YAgTe2 in P-421m | at 0 K, r2SCAN+rVV10 | max. clamped EO coefficient rij: 0.90 pm/V | highest clamped EO figure of merit n³r: 26.7 pm/V | clamped (n³r/ε)_max with ε along the field: 1.51 pm/V
TaIrGa in P-62m | r2SCAN | λe-ph: 0.52 | Σλ_ν/λ for the three lowest phonon branches (ν = 1–3): 28 % | Tc: 1.3 K | superconducting critical temperature Tc (anisotropic calculation): 2.0 K | McMillan Tc: 1.5 K | Tc^AD: 1.5 K
CdPuO2(TeO3)2 in C2/m | HSE06 | calculated monolayer energy gap: 3.20 eV
Nd2TeS2 in P-3m1, 300 K | r2SCAN+rVV10 | κL along a in a single 100 nm grain: 2.7 W m-1 K-1 | lattice contribution to the thermal conductivity along b within one grain of size 100 nm: 2.7 W m-1 K-1 | intragrain lattice thermal conductivity along c for a grain size of 100 nm: 3.1 W m-1 K-1
La4N2S3 in C2/m | r2SCAN+rVV10 | E_above_hull: 15 meV atom⁻¹ | cohesive energy Ec: 6.19 eV atom⁻¹ | mass density: 5.04 g/cm^3
V3MnFe2 in P4/mmm | r2SCAN | elastic stiffness C11: 238 GPa | elastic stiffness C12: 52.8 GPa | elastic stiffness C13: 53.0 GPa | elastic stiffness C33: 239 GPa | elastic stiffness C44: 99.0 GPa | elastic stiffness C66: 99.4 GPa
NiPtPb2 in P-3m1 | r2SCAN-L | calculated VBM–CBM gap: 0.00 eV
MoNi3As3 in Pbam | r2SCAN | magnetic moment per atom: 0.00 μB per atom
Zr2TaGe2(211) surface in P4/mbm | r2SCAN | WF: 4.01 eV
NbSb2(20-1)/YAlO3(001) interface | r2SCAN+rVV10 | minimum distance across the interface d_min: 2.15 Å | interface dipole potential: 1.16 eV
ZnGa2Te3S in P1 | HSE06+SOC | intrinsic conductivity normalised by the relaxation time τ at 900 K: 0.00012 ×10¹⁸ per Ω m s
Nb2Se(100)/GdNbO4(110) interface | r2SCAN+rVV10 | minimum distance across the interface d_min: 2.16 Å | interface dipole potential: 1.46 eV
EuCu in Pnma | r2SCAN+rVV10 | shear modulus: 18 GPa | Young's modulus: 48 GPa
CaCu2Ga in P63/mmc | r2SCAN | ΔEf: -0.30 eV atom⁻¹
Rb2AuCuSe2 in C2/m, +2% [001] uniaxial strain | PBEsol (remark: without LO-TO splitting) | top zone-centre optical mode: 314 cm-1
SrCo4As12 in Im-3 | r2SCAN | magnetic moment per atom: 0.12 μB per atom
Mo3Se2S4 in P3m1 | r2SCAN+rVV10 shifted to the HSE06 gap | calculated absorption onset energy minus bandgap: 0.70 eV | direct-transition absorption onset at α = 10 × 10⁴ cm⁻¹: 2.13 eV | 589 nm absorption coefficient due to k-conserving transitions: 9.0 per μm | ideal PCE at 0.5 μm absorber thickness (direct transitions only): 14.5 %
AgIn(SeO4)2 in C2/m | r2SCAN | first-neighbor distance r(Se–O): 1.61 Å | first-neighbor distance r(In–O): 2.12 Å | first-neighbor distance r(Ag–O): 2.39 Å
GaBiO4 in Cmmm | HISS | calculated lowest direct band-gap energy E_dir: 2.409 eV | harmonic mean of the directional hole effective masses: 0.772 m₀ | Voigt–Reuss–Hill shear modulus: 98.44 GPa | modulus of elasticity (Hill average): 255.9 GPa | VRH Poisson's ratio: 0.300 | vL (polycrystal): 6.415 km/s
RbCaCuCl4 in P21/m | r2SCAN+rVV10 | electron effective mass in a direction tilted 5 degrees from the c axis: 0.40 m₀ | electron effective mass along b: 0.45 m₀ | electron effective mass at 5° from the normal to the bc plane: 0.53 m₀
Na2Mn2Fe(PO4)3 in C2 | r2SCAN+U | mean Bader effective charge QB of Na: 0.90 e | mean Bader effective charge QB of Mn: 1.61 e | mean Bader effective charge QB of Fe: 2.01 e | mean Bader effective charge QB of P: 3.87 e | mean Bader effective charge QB of O: -1.55 e
MnFe3Te4 in Cm | r2SCAN+U and HSE06 | elastic stiffness C46: 0.0 GPa
NpI2Br in C2/m | r2SCAN+rVV10 | cohesive energy Ec: 3.84 eV atom⁻¹ | mass density: 5.65 g/cm^3 | ΔHf (incl. SOC): -1.452 eV atom⁻¹
LaNiP in P63/mmc | r2SCAN | imaginary part of the interband dielectric function at 3 eV: 9.6 | imaginary part of the interband dielectric function at 5 eV: 6.5
ilmenite-type TiSnO3 in R-3, Sn vacancy | r2SCAN+rVV10 with HSE06 band edges | ε(0/−1) − Ev: 0.01 eV | Ec − ε(0/−1): 1.88 eV | ε(−1/−2) − Ev: 0.06 eV | Ec − ε(−1/−2): 1.83 eV
PdCu2Ga8 in C2/m | r2SCAN | magnitude of the Cu quadrupole coupling constant: 5.35 MHz | frequency of the uppermost Cu NQR line: 2.91 MHz
chalcopyrite InAlAs2 in I-42d | GW (G₀W₀@r2SCAN) | calculated smallest direct band-gap energy Eg,dir: 1.82 eV | Z_VBM: 0.77 | Z_CBM: 0.79 | calculated SOC-corrected band gap: 1.73 eV | calculated minimum vertical band gap in the presence of SOC: 1.73 eV
Ni2HfSb in P63/mmc | r2SCAN | bulk modulus B0: 165 GPa
Ba2Ho(BO3)2Cl in P21/m, self-trapped electron polaron | r2SCAN | polaron self-trapping energy: 0.44 eV | trap level below the conduction band edge: 1.46 eV | distortion energy E_dist: 1.02 eV
La2Pt4As3P in P-4m2 | r2SCAN | product of resistivity and electron mean free path along the least favourable axis: 49.1 ×10⁻¹⁶ Ω m²
Cr3N4 in P-6m2 | r2SCAN | magnetic moment per atom: 0.00 μB per atom
YGeSbTe4 in Pnma, temperature: 900, bands: hse06, carriers: holes, doping: 19 | r2SCAN's bands fitted to HSE06's (with spin-orbit coupling) | band gap used in the calculation (HSE06 with spin-orbit coupling): 0.54 eV